NbIrSi [Pnma, no. 62]
functional: PET-OMat-S (machine-learned potential)
unit cell volume: 180.9 Å³
number of formula units Z: 4

Sn2HgO2Cl2 [C2/m, no. 12]
functional: DFT-r2SCAN
cell volume (14 atoms): 314.6 Å³

Pb2ZnO3 [C2/m, no. 12]
functional: DFT-r2SCAN
unit cell volume: 469.9 Å³
number of formula units Z: 4

TaWV4 [Cmmm, no. 65]
functional: HSE12s
remark: doubtful: it relaxed to a cell whose proportions differ from the given one's by over 8%
unit-cell volume: 171.8 Å³
number of formula units Z: 2
volume per atom: 14.32 Å³

LaCCl [C2/m, no. 12]
functional: r2SCAN+rVV10
cell volume V: 276.7 Å³
number of formula units Z: 4
volume per atom: 23.06 Å³

SiCl3Br [Pmn21, no. 31]
functional: MACE-MPA-0+D3(BJ) (machine-learned potential)
conventional cell volume: 323.0 Å³
number of formula units Z: 2
volume per atom: 32.30 Å³

GeSb4Se7 [P-3m1]
functional: DFT (LDA)
volume of the unit cell: 293.6 Å³
number of formula units Z: 1

Sr2MnO2Cl2 [I4/mmm]
functional: DFT-HSE06
unit cell volume (Z = 2): 263.0 Å³

Hf2ZrS4Te2 [P3m1, no. 156]
functional: DFT (LDA)
volume of the unit cell: 204.6 Å³
number of formula units Z: 1
volume per atom: 22.73 Å³

CuGa2Si2As5 [C2]
functional: DFT-HSE06
volume of the conventional unit cell (Z = 4): 860.4 Å³

NiPtCu12 [P-1, no. 2]
functional: EAM (force field)
unit cell volume: 163.6 Å³
number of formula units Z: 1

YPd5S [P4/mmm, no. 123]
functional: DFT-r2SCAN
volume of the unit cell (Z = 1): 115.9 Å³

LaGa6 [P4/mmm, no. 123]
functional: PET-MAD-S 1.6 (machine-learned potential)
cell volume: 142.6 Å³
number of atoms in the cell: 7

MgGe2O5 [Cmcm, no. 63]
functional: SG4
unit cell volume: 341.9 Å³
number of atoms in the cell: 32

Ruddlesden-Popper Ba2SnO4 [I4/mmm, no. 139]
functional: DFT-PBEsol
unit-cell volume: 227.0 Å³
number of atoms in the cell: 14
volume per atom: 16.22 Å³

Ta2MoCB2 [Pm, no. 6]
functional: MACE-MPA-0 (machine-learned potential)
conventional cell volume: 68.72 Å³
number of atoms in the cell: 6